formula & symmetry & functional & result \\
\hline
KV(SO$_{4}$)$_{2}$ & R$\bar{3}$, rhombohedral & r2SCAN+U shifted to the HSE06 gap & refractive index at long wavelengths 1.66; electronic permittivity 2.76; refractive index at 589 nm 1.68; birefringence at long wavelengths 0.004; birefringence at 589 nm 0.006; Abbe number 41 \\
K2UTaO6 & Fm-3m & r2SCAN+U shifted to the HSE06 gap & refractive index at long wavelengths 2.03; electronic permittivity 4.14; refractive index at 589 nm 2.09; Abbe number 27; onset of direct absorption at 1 per μm 4.88 eV; calculated onset above band gap 1.09 eV \\
Ca$_{11}$Si$_{9}$As$_{16}$ & P1, triclinic & r2SCAN shifted to the HSE06 gap & refractive index at long wavelengths 3.22; electronic permittivity 10.3; refractive index at 589 nm 3.84; birefringence at long wavelengths 0.245; birefringence at 589 nm 0.398; onset of direct absorption at 1 per μm 1.45 eV \\
C$_{21}$H$_{16}$O$_{3}$ & P2$_{1}$, monoclinic & r2SCAN+rVV10 shifted to the HSE06 gap & refractive index at long wavelengths 1.87; electronic permittivity 3.48; refractive index at 589 nm 1.94; birefringence at long wavelengths 0.054; birefringence at 589 nm 0.076; Abbe number 14 \\
K$_{3}$Sm$_{2}$DyS$_{6}$ & C2/m, monoclinic & r2SCAN+rVV10 shifted to the HSE06 gap & refractive index at long wavelengths 2.17; electronic permittivity 4.70; refractive index at 589 nm 2.27; birefringence at long wavelengths 0.112; birefringence at 589 nm 0.141; Abbe number 15 \\
YCu$_{2}$O$_{4}$ & I4$_{1}$/a, tetragonal & r2SCAN shifted to the HSE06 gap & refractive index at long wavelengths 2.59; electronic permittivity 6.71; refractive index at 589 nm 3.55; birefringence at long wavelengths 0.601; birefringence at 589 nm 0.885; onset of direct absorption at 1 per μm 1.90 eV \\
Cr$_{2}$UO$_{6}$ & P$\bar{3}$1m, trigonal & r2SCAN+U shifted to the HSE06 gap & refractive index at long wavelengths 2.42; electronic permittivity 5.87; refractive index at 589 nm 2.57; birefringence at long wavelengths 0.045; birefringence at 589 nm 0.072; Abbe number 11 \\
InF & Pbcm & r2SCAN+rVV10 shifted to the HSE06 gap & refractive index at long wavelengths 2.81; electronic permittivity 7.91; refractive index at 589 nm 3.68; birefringence at long wavelengths 0.549; birefringence at 589 nm 1.557; onset of direct absorption at 1 per μm 2.02 eV \\
Ca$_{3}$BrCl$_{5}$ & Cmmm, orthorhombic & r2SCAN+rVV10 shifted to the HSE06 gap & refractive index at long wavelengths 1.67; electronic permittivity 2.79; refractive index at 589 nm 1.69; birefringence at long wavelengths 0.031; birefringence at 589 nm 0.033; Abbe number 45 \\
Sr4GeTeBr2 & P2/m & r2SCAN+rVV10 shifted to the HSE06 gap & refractive index at long wavelengths 2.74; electronic permittivity 7.50; refractive index at 589 nm 2.51; birefringence at long wavelengths 0.245; birefringence at 589 nm 0.304; onset of direct absorption at 1 per μm 0.57 eV \\
CeAc$_{2}$CoO$_{6}$ & P2$_{1}$/c, monoclinic & r2SCAN+U shifted to the HSE06 gap & refractive index at long wavelengths 2.10; electronic permittivity 4.40; refractive index at 589 nm 2.15; birefringence at long wavelengths 0.027; birefringence at 589 nm 0.029; Abbe number 26 \\
PdGeTe$_{3}$ & C2/m, monoclinic & r2SCAN+rVV10 shifted to the HSE06 gap & refractive index at long wavelengths 3.72; electronic permittivity 13.8; refractive index at 589 nm 4.38; birefringence at long wavelengths 0.390; birefringence at 589 nm 1.961; onset of direct absorption at 1 per μm 1.07 eV \\
AgCrGeSe$_{3}$ & Cmcm, orthorhombic & r2SCAN shifted to the HSE06 gap & refractive index at long wavelengths 3.49; electronic permittivity 12.1; refractive index at 589 nm 4.58; birefringence at long wavelengths 0.308; birefringence at 589 nm 0.950; onset of direct absorption at 1 per μm 1.63 eV \\
SrIr$_{2}$O$_{6}$ & P$\bar{3}$1m, trigonal & r2SCAN shifted to the HSE06 gap & refractive index at long wavelengths 3.18; electronic permittivity 10.1; refractive index at 589 nm 2.57; birefringence at long wavelengths 1.648; birefringence at 589 nm 1.558; onset of direct absorption at 1 per μm 1.37 eV \\
scandium iodide (ScI$_{3}$) & R$\bar{3}$, rhombohedral & r2SCAN+rVV10 shifted to the HSE06 gap & refractive index at long wavelengths 2.24; electronic permittivity 5.02; refractive index at 589 nm 2.40; birefringence at long wavelengths 0.055; birefringence at 589 nm 0.082; Abbe number 9.2 \\
La$_{2}$CoPtO$_{6}$ & R$\bar{3}$, rhombohedral & r2SCAN+U shifted to the HSE06 gap & refractive index at long wavelengths 2.35; electronic permittivity 5.53; refractive index at 589 nm 2.45; birefringence at long wavelengths 0.073; birefringence at 589 nm 0.077; Abbe number 17 \\
lithiophorite (LiMn$_{3}$Al$_{2}$O$_{6}$(OH)$_{6}$) & - & r2SCAN+U+rVV10 shifted to the HSE06 gap & refractive index at long wavelengths 1.95; electronic permittivity 3.81; refractive index at 589 nm 2.02; birefringence at long wavelengths 0.216; birefringence at 589 nm 0.268; onset of direct absorption at 1 per μm 2.67 eV \\
Co2(CO3)Cl2 & P21/m & r2SCAN+U+rVV10 shifted to the HSE06 gap & refractive index at long wavelengths 1.84; electronic permittivity 3.40; refractive index at 589 nm 1.88; birefringence at long wavelengths 0.049; birefringence at 589 nm 0.054; Abbe number 28 \\
Tl5AcSe4 & C2/m & r2SCAN+rVV10 shifted to the HSE06 gap & refractive index at long wavelengths 3.15; electronic permittivity 9.92; refractive index at 589 nm 3.84; birefringence at long wavelengths 0.159; birefringence at 589 nm 0.270; onset of direct absorption at 1 per μm 1.67 eV \\
K$_{2}$PaNpO$_{6}$ & Fm$\bar{3}$m, cubic & r2SCAN shifted to the HSE06 gap & refractive index at long wavelengths 1.99; electronic permittivity 3.97; refractive index at 589 nm 2.05; Abbe number 22; onset of direct absorption at 1 per μm 3.13 eV; calculated onset above band gap 0.34 eV \\
Cs$_{2}$PdBi$_{2}$ & Cmcm, orthorhombic & r2SCAN shifted to the HSE06 gap + spin-orbit coupling & refractive index at long wavelengths 3.26; electronic permittivity 10.6; refractive index at 589 nm 2.52; birefringence at long wavelengths 0.350; birefringence at 589 nm 0.986; onset of direct absorption at 1 per μm 1.15 eV \\
K2Hg(NO3)2 & C2/m & r2SCAN shifted to the HSE06 gap & refractive index at long wavelengths 1.62; electronic permittivity 2.61; refractive index at 589 nm 1.65; birefringence at long wavelengths 0.217; birefringence at 589 nm 0.244; Abbe number 23 \\
LiYb$_{2}$OsO$_{6}$ & P2$_{1}$/c, monoclinic & r2SCAN shifted to the HSE06 gap & refractive index at long wavelengths 2.50; electronic permittivity 6.26; refractive index at 589 nm 2.93; birefringence at long wavelengths 0.569; birefringence at 589 nm 1.124; onset of direct absorption at 1 per μm 2.61 eV \\
RbCuHfSe3 & P21/m & r2SCAN+rVV10 shifted to the HSE06 gap & refractive index at long wavelengths 2.61; electronic permittivity 6.80; refractive index at 589 nm 2.96; birefringence at long wavelengths 0.323; birefringence at 589 nm 0.572; onset of direct absorption at 1 per μm 1.90 eV \\
LiCa$_{2}$PuO$_{6}$ & P2$_{1}$/c, monoclinic & r2SCAN shifted to the HSE06 gap & refractive index at long wavelengths 2.13; electronic permittivity 4.53; refractive index at 589 nm 2.22; birefringence at long wavelengths 0.027; birefringence at 589 nm 0.031; Abbe number 15 \\
LiCrF4 & I41md & r2SCAN+U shifted to the HSE06 gap & refractive index at long wavelengths 1.54; electronic permittivity 2.37; refractive index at 589 nm 1.55; birefringence at long wavelengths 0.029; birefringence at 589 nm 0.029; Abbe number 60 \\
barium nickel vanadate (BaNi$_{2}$V$_{2}$O$_{8}$) & R$\bar{3}$, rhombohedral & r2SCAN+U shifted to the HSE06 gap & refractive index at long wavelengths 2.09; electronic permittivity 4.37; refractive index at 589 nm 2.15; birefringence at long wavelengths 0.019; birefringence at 589 nm 0.014; Abbe number 23 \\
KTlSe & P2$_{1}$/m, monoclinic & r2SCAN+rVV10 shifted to the HSE06 gap & refractive index at long wavelengths 2.46; electronic permittivity 6.07; refractive index at 589 nm 2.82; birefringence at long wavelengths 0.044; birefringence at 589 nm 0.233; onset of direct absorption at 1 per μm 2.24 eV \\
thallium dihydrogen phosphate (TlH$_{2}$PO$_{4}$) & P$\bar{1}$, triclinic & r2SCAN shifted to the HSE06 gap & refractive index at long wavelengths 1.72; electronic permittivity 2.96; refractive index at 589 nm 1.75; birefringence at long wavelengths 0.011; birefringence at 589 nm 0.013; Abbe number 40 \\
Na$_{2}$PuO$_{3}$ & C2/c, monoclinic & r2SCAN shifted to the HSE06 gap & refractive index at long wavelengths 1.93; electronic permittivity 3.72; refractive index at 589 nm 2.02; birefringence at long wavelengths 0.268; birefringence at 589 nm 0.372; Abbe number 10 \\
Na$_{2}$PaSe$_{3}$ & C2/m, monoclinic & r2SCAN+rVV10 shifted to the HSE06 gap & refractive index at long wavelengths 2.23; electronic permittivity 4.99; refractive index at 589 nm 2.35; birefringence at long wavelengths 0.105; birefringence at 589 nm 0.130; onset of direct absorption at 1 per μm 2.32 eV \\
C18H20Cd2N10O12 & P-1 & r2SCAN+rVV10 shifted to the HSE06 gap & refractive index at long wavelengths 1.73; electronic permittivity 2.98; refractive index at 589 nm 1.76; birefringence at long wavelengths 0.262; birefringence at 589 nm 0.289; Abbe number 30 \\